Simulation summary

crystal, space group, functional, result
NbTa3O10, "Pm, no. 6", PBE, volume of the conventional unit cell 251.2 Å³; number of formula units Z 1
Ni4AgSb, C2/m, PBEsol, volume of the unit cell (Z = 2) 153.9 Å³; volume per atom 12.83 Å³
WSrBa2O6, "C2/m, no. 12", PET-OMAD-S+D3(BJ) (machine-learned potential), conventional cell volume 305.2 Å³; number of formula units Z 2; volume per atom 15.26 Å³
ZnCoLa, "P-62m, no. 189", r2SCAN, volume of the unit cell 171.5 Å³; number of formula units Z 3; volume per atom 19.06 Å³
RuMoNb2, "P4/mmm, no. 123", LDA, volume of the unit cell (4 atoms) 62.74 Å³; volume per atom 15.69 Å³
CaAuSb, P63mc, r2SCAN, unit cell volume 150.8 Å³; number of formula units Z 2
Ag2Cu3Ni, "P-3m1, no. 164", r2SCAN+SOC, unit-cell volume 80.09 Å³; number of atoms in the cell 6
V4Mn4C, P4/mmm, r2SCAN, volume of the unit cell 109.6 Å³; number of atoms in the cell 9; volume per atom 12.18 Å³
PtTa4C4Sn, "P3m1, no. 156", r2SCAN, unit cell volume 158.5 Å³; number of formula units Z 1; volume per atom 15.85 Å³
CuLiV4C2, "P-6m2, no. 187", r2SCAN, cell volume V (Z = 1) 96.85 Å³; volume per atom 12.11 Å³
BiSnInAg9, "P3m1, no. 156", PET-MAD-S 1.6 (machine-learned potential), unit-cell volume (12 atoms) 233.2 Å³
NbV2TiO8, "Cmm2, no. 35", PBE, cell volume V 258.5 Å³; number of atoms in the cell 24
elpasolite LuNaCs2F6, -, r2SCAN+rVV10, unit-cell volume (40 atoms) 702.8 Å³; volume per atom 17.57 Å³
NbAlCd2S6, "R3, no. 146", PET-OMat-S (machine-learned potential), "cell volume (hexagonal axes, Z = 3) 657.4 Å³; volume per atom 21.91 Å³"
Ni2Hf3Si4, "C2/m, no. 12", r2SCAN, conventional cell volume 268.0 Å³; number of formula units Z 2
ordered Pt3In0.75Ga0.25, "P4/mmm, no. 123", r2SCAN, unit cell volume (16 atoms) 253.8 Å³